1. InGa3VSb5 [#160]: PBEsol (remark: another spin order may be lower) net moment per formula unit 2.11 μB
2. Li2ErIn [#225]: LDA (remark: another spin order may be lower) net moment per formula unit 2.50 μB
3. CaCu5-type YNi5: LDA net moment per formula unit 0.00 μB
4. K2Pt5Cu43 [P3]: r2SCAN net moment per formula unit 0.00 μB
5. Li8Au [#139]: r2SCAN net moment per formula unit 0.00 μB
6. SrMg3Cr8F48 [P-1]: r2SCAN+U+rVV10 (remark: the magnetic order is undecided) net moment per formula unit 8.00 μB
7. Li4CuAlSe4 [#11]: r2SCAN+rVV10 net moment per formula unit 0.00 μB
8. Sc4Fe3Ga16 [#123]: r2SCAN net moment per formula unit 0.00 μB
9. YInS3 [#19]: HSEsol net moment per formula unit 0.00 μB
10. KBaSrPt [#156]: r2SCAN+rVV10 net moment per formula unit 0.00 μB
11. SnMo3Se8 [#148]: r2SCAN (remark: another spin order may be lower) net moment per formula unit 4.62 μB
12. Fe2Co5Ni [#139]: r2SCAN net moment per formula unit 15.30 μB
13. YIr2Ga3 [#191]: r2SCAN net moment per formula unit 0.00 μB
14. Ag2MnSnS4 [I-42m]: PBEsol (remark: other calculations of this phase find no net moment) net moment per formula unit 4.94 μB
15. Ba2LaRuO6 [#12]: r2SCAN net moment per formula unit 0.00 μB
16. K4MgTe3O12 [#1]: r2SCAN net moment per formula unit 0.00 μB